InNi₂Sc₂ (No. 127) | r²SCAN | electron velocity at the Fermi level 3.98 10⁵ m/s
IrSc₃ (No. 62) | r²SCAN | electron velocity at the Fermi level 2.15 10⁵ m/s
NiLuGe₂Si (No. 65) | r²SCAN | electron velocity at the Fermi level 7.01 10⁵ m/s